crystal	symmetry	functional	remark	result	measured
NdB3O6	C2/c	r²SCAN	-	lattice vibrational entropy at 50 K 7 J/(mol K); lattice vibrational entropy at 100 K 31 J/(mol K); lattice vibrational entropy at 200 K 85 J/(mol K); lattice vibrational entropy at 298 K 134 J/(mol K); lattice vibrational entropy at 600 K 255 J/(mol K); lattice vibrational entropy at 1000 K 366 J/(mol K)	-
Zr2Pt3CuSi4	No. 115	r²SCAN	-	energy above hull (E_hull) 9 meV atom⁻¹; E_coh 5.99 eV atom⁻¹; DOS at EF 0.29 per eV per atom; γ_band 6.9 mJ/(mol K²); mass per unit volume 9.95 g/cm3; spin-orbit-corrected formation energy per atom -0.887 eV atom⁻¹	-
Mn2CrGa	No. 225	r²SCAN	-	energy above hull (E_hull) 0.0 meV atom⁻¹; E_coh 3.35 eV atom⁻¹; DOS at EF 0.57 per eV per atom; γ_band 5.32 mJ/(mol K²); mass per unit volume 6.64 g/cm3	-
VMoO5	Cm	r2SCAN+U	-	lattice vibrational entropy at 50 K 7.0 J/(mol K); lattice vibrational entropy at 100 K 28.0 J/(mol K); lattice vibrational entropy at 200 K 79.1 J/(mol K); lattice vibrational entropy at 298 K 124.6 J/(mol K); lattice vibrational entropy at 600 K 225.4 J/(mol K); lattice vibrational entropy at 1000 K 308.7 J/(mol K)	-
Y2Ta3Si4	No. 14	r²SCAN	-	energy above hull (E_hull) 0.0 meV atom⁻¹; E_coh 6.45 eV atom⁻¹; DOS at EF 0.42 per eV per atom; γ_band 8.82 mJ/(mol K²); mass per unit volume 8.65 g/cm3; spin-orbit-corrected formation energy per atom -0.807 eV atom⁻¹	-
half-Heusler LuNiSb	No. 216	r²SCAN	-	constant-volume heat capacity at 50 K 24.0 J/(mol K); constant-volume heat capacity at 100 K 52.5 J/(mol K); constant-volume heat capacity at 200 K 68.1 J/(mol K); constant-volume heat capacity at 298 K 71.7 J/(mol K); constant-volume heat capacity at 600 K 74.1 J/(mol K); constant-volume heat capacity at 1000 K 74.4 J/(mol K)	-
RbCu4S3	No. 123	PBEsol	-	lowest ω_opt(Γ) (< 0 if imaginary) 61.80 cm-1; mean linear expansion coefficient α at 300 K 28.70 ppm/°C; Gruneisen gamma at 300 K 1.960; Cp (300 K) 200.48 J/(mol K); absolute entropy at 298.15 K 310.56 J/(mol K)	-
CoGaSn	No. 216	PBEsol+DMFT	-	electronic specific-heat coefficient γ 6.027 mJ/(mol K²)	-
Zr4O	No. 64	a learned potential, quasi-harmonic to first order, at constant pressure, without any electrons' part, on a structure that the potential relaxed and DFT didn't	-	molar heat capacity Cp at 300 K using a machine-learning force field 113.5 J/(mol K)	-
luzonite-type Ga3AlAs4	-	r²SCAN	-	lattice vibrational entropy at 50 K 24.8 J/(mol K); lattice vibrational entropy at 100 K 79.2 J/(mol K); lattice vibrational entropy at 200 K 176.8 J/(mol K); lattice vibrational entropy at 298 K 246.4 J/(mol K); lattice vibrational entropy at 600 K 379.2 J/(mol K); lattice vibrational entropy at 1000 K 480.0 J/(mol K)	-
P2O5	Fdd2	r²SCAN	-	lattice vibrational entropy at 50 K 8.4 J/(mol K); lattice vibrational entropy at 100 K 28.0 J/(mol K); lattice vibrational entropy at 200 K 69.3 J/(mol K); lattice vibrational entropy at 298 K 105.0 J/(mol K); lattice vibrational entropy at 600 K 192.5 J/(mol K); lattice vibrational entropy at 1000 K 271.6 J/(mol K)	P4O10 (phase not stated): standard entropy = 229 J/(mol K) (298 K)
antifluorite K2Se	Fm-3m	PBEsol	-	mean linear expansion coefficient α at 300 K 27.44 ppm/°C; Gruneisen gamma at 300 K 1.309; Cp (300 K) 75.60 J/(mol K); absolute entropy at 298.15 K 133.02 J/(mol K)	-
Ba3Fe2RhO9	No. 186	r2SCAN+U	-	constant-volume heat capacity at 50 K 61 J/(mol K); constant-volume heat capacity at 100 K 150 J/(mol K); constant-volume heat capacity at 200 K 260 J/(mol K); constant-volume heat capacity at 298 K 309 J/(mol K); constant-volume heat capacity at 600 K 356 J/(mol K); constant-volume heat capacity at 1000 K 368 J/(mol K)	-
ZrTi5	No. 65	r²SCAN	-	energy above hull (E_hull) 101 meV atom⁻¹; E_coh 4.75 eV atom⁻¹; DOS at EF 1.35 per eV per atom; γ_band 19.08 mJ/(mol K²); mass per unit volume 4.98 g/cm3	-
tetragonal MoB	-	PBEsol+DMFT	-	electronic specific-heat coefficient γ 1.632 mJ/(mol K²)	MoB (phase not stated): Sommerfeld coefficient = 2.32 mJ/(mol K²)
Nb2NiS6	C2/m	r2SCAN+rVV10	-	energy above hull (E_hull) 14 meV atom⁻¹; E_coh 5.07 eV atom⁻¹; DOS at EF 0.17 per eV per atom; γ_band 3.60 mJ/(mol K²); mass per unit volume 4.25 g/cm3	-
MoPt3	Pmmm	PBEsol+DMFT	-	electronic specific-heat coefficient γ 7.584 mJ/(mol K²)	-
WMoN	No. 129	PBEsol+DMFT	-	electronic specific-heat coefficient γ 2.970 mJ/(mol K²)	-
CsBaNiCl6	No. 119	r2SCAN+U+rVV10	-	energy above hull (E_hull) 66 meV atom⁻¹; DOS at EF 0.15 per eV per atom; γ_band 3.15 mJ/(mol K²); mass per unit volume 3.96 g/cm3	-
ScCo4Ag	No. 216	r²SCAN	-	energy above hull (E_hull) 72 meV atom⁻¹; E_coh 4.37 eV atom⁻¹; DOS at EF 0.74 per eV per atom; γ_band 10.44 mJ/(mol K²); mass per unit volume 8.04 g/cm3	-
Pd3Zn2In2	No. 12	r²SCAN	-	energy above hull (E_hull) 82 meV atom⁻¹; E_coh 3.34 eV atom⁻¹; DOS at EF 0.32 per eV per atom; γ_band 5.25 mJ/(mol K²); mass per unit volume 9.76 g/cm3	-
Y2MgTiN	No. 123	r²SCAN	-	energy above hull (E_hull) 86 meV atom⁻¹; E_coh 4.67 eV atom⁻¹; DOS at EF 0.63 per eV per atom; γ_band 7.45 mJ/(mol K²); mass per unit volume 4.28 g/cm3	-
CaAl4O7	C2/c	r2SCAN, quasi-harmonic to first order, at constant pressure, with the electrons' part, if any	-	Cp(300 K) from r2SCAN 199 J/(mol K)	heat capacity = 48 cal/(mol K) (298 K)
Ca5Rh2Sn	No. 140	r²SCAN	-	energy above hull (E_hull) 0.0 meV atom⁻¹; E_coh 3.59 eV atom⁻¹; DOS at EF 0.34 per eV per atom; γ_band 6.40 mJ/(mol K²); mass per unit volume 4.01 g/cm3; spin-orbit-corrected formation energy per atom -0.517 eV atom⁻¹	-
Cs2BiWO4(PO4)	No. 73	r²SCAN	-	lattice vibrational entropy at 50 K 61 J/(mol K); lattice vibrational entropy at 100 K 146 J/(mol K); lattice vibrational entropy at 200 K 270 J/(mol K); lattice vibrational entropy at 298 K 361 J/(mol K); lattice vibrational entropy at 600 K 552 J/(mol K); lattice vibrational entropy at 1000 K 707 J/(mol K)	-
2H-AgFeO2	-	r2SCAN+U	-	lattice vibrational entropy at 50 K 8.8 J/(mol K); lattice vibrational entropy at 100 K 27.2 J/(mol K); lattice vibrational entropy at 200 K 63.2 J/(mol K); lattice vibrational entropy at 298 K 92.8 J/(mol K); lattice vibrational entropy at 600 K 154.8 J/(mol K); lattice vibrational entropy at 1000 K 204.0 J/(mol K)	-
LaCoIr2Ga4	No. 166	r²SCAN	-	energy above hull (E_hull) 89 meV atom⁻¹; E_coh 4.84 eV atom⁻¹; DOS at EF 0.46 per eV per atom; γ_band 8.72 mJ/(mol K²); mass per unit volume 10.52 g/cm3; spin-orbit-corrected formation energy per atom -0.550 eV atom⁻¹	-
Ba4Ir3O10	No. 64	r²SCAN	-	lattice vibrational entropy at 50 K 48 J/(mol K); lattice vibrational entropy at 100 K 146 J/(mol K); lattice vibrational entropy at 200 K 313 J/(mol K); lattice vibrational entropy at 298 K 444 J/(mol K); lattice vibrational entropy at 600 K 709 J/(mol K); lattice vibrational entropy at 1000 K 918 J/(mol K)	-
Hf4Ir3Cu	No. 139	r²SCAN	-	energy above hull (E_hull) 48 meV atom⁻¹; E_coh 7.15 eV atom⁻¹; DOS at EF 0.54 per eV per atom; γ_band 10.16 mJ/(mol K²); mass per unit volume 16.14 g/cm3; spin-orbit-corrected formation energy per atom -0.815 eV atom⁻¹	-
amorphous 66.7Ta2O5-21.7TiO2-11.7SiO2 (mol%)	-	r2SCAN+rVV10	a learned potential made the glass	vibrational entropy (300 K) 2.36 k_B per atom; zero-point energy per atom 74.3 meV atom⁻¹	-
MgBe2P2	No. 164	r²SCAN	-	lowest ω_opt(Γ) (< 0 if imaginary) 172.6 cm-1; mean linear expansion coefficient α at 300 K 10.81 ppm/°C; CTE perpendicular to c at 300 K 9.555 ppm/°C; linear thermal expansion coefficient parallel to the c axis at 300 K 13.34 ppm/°C; Gruneisen gamma at 300 K 1.317; Cp (300 K) 101.00 J/(mol K)	-
YTi2O5	No. 59	r2SCAN+U	-	energy above hull (E_hull) 87 meV atom⁻¹; DOS at EF 0.26 per eV per atom; γ_band 4.96 mJ/(mol K²); mass per unit volume 4.32 g/cm3	-